Ti2Ni5Rh (Pbam) by r²SCAN -> resistivity–mean free path product along the worst axis 24.7 ×10⁻¹⁶ Ω m², charge-current spin polarization Pj -7 %
SnSrTeO6(11-20) slab (P312, trigonal), 8.0 Å film by HSE -> conduction band minimum below the vacuum level 4.45 eV
GaScTeO6 (P-31c, trigonal) by r²SCAN -> largest ωLO among the polar modes 761 1/cm
Ni9AuPb2 (P4/mmm) by SevenNet-l3i5 (machine-learned potential) -> shear modulus (VRH average) 55.90 GPa, E_Hill 149.6 GPa, elastic constant C11 207.1 GPa, elastic constant C12 123.6 GPa, elastic constant C13 128.7 GPa, elastic constant C33 205.6 GPa
FeZrSi (P4/nmm, tetragonal) by r²SCAN -> principal EFG component Vzz at the Zr site -1.21 ×10²¹ V/m², η of the EFG at Zr 0.00, magnitude of the Zr quadrupole coupling constant 5.15 MHz, highest nuclear quadrupole resonance frequency of zirconium 1.55 MHz, principal EFG component Vzz at the Fe site -0.38 ×10²¹ V/m², η of the EFG at Fe 0.00
SnCu2S2Te (Imm2, orthorhombic) by PET-OMAD-S (machine-learned potential) -> mean atomic volume 21.9 Å³ per atom
K3Zr(SO4)F5·H2O(011) slab (P2_1/c, monoclinic), top layer H, then K2F2 (out of K2O2F3), F (out of FH), O, a half layer of Zr2H2, F, K, H (out of FH), O2F (out of K2O2F3), FH and O by r²SCAN -> outward relaxation of surface H atoms relative to the slab center -1.11 Å
HfCu2BaS4 (I222, orthorhombic) by r²SCAN -> static relative permittivity 13.0
Pb5ZrTi4O15 (Cmm2) by r²SCAN -> αe 2.80, binding energy of the electron polaron 173 meV, polaron effective mass m*p (electron) 2.5 mₑ, Frohlich coupling strength for holes 1.79, stabilisation energy of the hole polaron 110 meV, hole-polaron mass m_pol 0.80 mₑ
SnCrYO6 (Cc, monoclinic) by r2SCAN+U -> electron effective mass m* 1.70 mₑ
Os2SrO6 (P-31m, trigonal) by BEEF-vdW (remark: doubtful: differences from other cells or methods may come from unequal k-meshes, smearings or other settings) -> lowest zone-centre optic mode frequency (negative when imaginary) 106.4 1/cm
Al5Ga3Ca2 (Ibam, orthorhombic) by r²SCAN -> optical reflectivity R at 450 nm 63 %, optical reflectivity R at 550 nm 60 %, optical reflectivity R at 633 nm 58 %, optical reflectivity R at 650 nm 57 %
K2Rb3AtO6 (C2/m, monoclinic) by r²SCAN -> O 2p electron count per atom (filled states) 5.1, occupied O 2p band centre relative to the VBM -1.19 eV
Pd2S3 (Cmcm, orthorhombic) by r2SCAN+rVV10 -> formation energy -0.32 eV atom⁻¹
Sn6Ag6Ca (Immm, orthorhombic) by r²SCAN -> Ag 4d electron count per atom (filled states) 9.8, EF-referenced center of mass of the occupied Ag 4d partial DOS -5.36 eV, Sn 5s electron count per atom (filled states) 1.7, EF-referenced center of mass of the occupied Sn 5s partial DOS -7.22 eV, Sn 5p electron count per atom (filled states) 2.9, EF-referenced center of mass of the occupied Sn 5p partial DOS -3.17 eV
Bi2AcRb3Se6 (C2/m, monoclinic) by r2SCAN+rVV10 -> calculated lowest direct bandgap including spin-orbit interaction 1.83 eV
YAl3N4 (Pmm2) by HSE -> calculated lowest direct band-gap energy E_dir 3.673 eV
Ca2Zn2Ga (C2/m) by r²SCAN -> Zn 3d electron count per atom (filled states) 10, EF-referenced center of mass of the occupied Zn 3d partial DOS -7.30 eV, Ga 4s electron count per atom (filled states) 1.6, EF-referenced center of mass of the occupied Ga 4s partial DOS -6.09 eV, Ga 4p electron count per atom (filled states) 3.6, EF-referenced center of mass of the occupied Ga 4p partial DOS -1.94 eV
Cu3S2Cl2 (P2/m) by r²SCAN -> Drude plasma energy ħΩ_p 2.01 eV, rms electron group velocity at EF 2.91 ×10⁵ m/s, resistivity–mean free path product (ρλ) 38.0 ×10⁻¹⁶ Ω m², smallest principal plasma frequency 1.04 eV, maximum plasma frequency 2.74 eV, resistivity–mean free path product along the best axis 24.4 ×10⁻¹⁶ Ω m²
GaIn3As4 (Amm2, orthorhombic), +1.5% biaxial strain in the (001) plane by r²SCAN -> mean atomic volume 29.0 Å³ per atom
Ga4CdP4S (R3m, rhombohedral), phosphorus vacancy defect, site 3a at 0 0 0.05 by HSE (remark: further charges may be stable) -> ε(+3/+1) − Ev 0.32 eV, Ec − ε(+3/+1) 2.04 eV, ε(+1/0) − Ev 1.31 eV, donor ionization energy (+1/0) 1.05 eV, acceptor ionization energy (0/-1) 1.43 eV, Ec − ε(0/-1) 0.93 eV
Ga2NP, slab model of the (110) surface, about 9 Å thick (on the ordered crystal's own axes), with As for the outermost P by GGA-PBEsol -> average distance from each atom to its closest neighbor 2.012 Å, thickness d from the bottommost to the topmost atom 8.244 Å, first-neighbor distance from a substitutional site to the film's host atoms 2.344 Å
TaTm5N6 (C2/m, monoclinic) by r2SCAN+DMFT at 600 K (remark: 4f levels left out) -> DMFT magnetic-ion character of the band-edge states (lesser of the two edge values, 0 if there is no gap or a broad band defines it) 0.00 %
Zn2Pt3Sc3 (P6_3/mcm, hexagonal) by r²SCAN -> ε2^inter(3 eV) 13, ε2^inter(5 eV) 9.0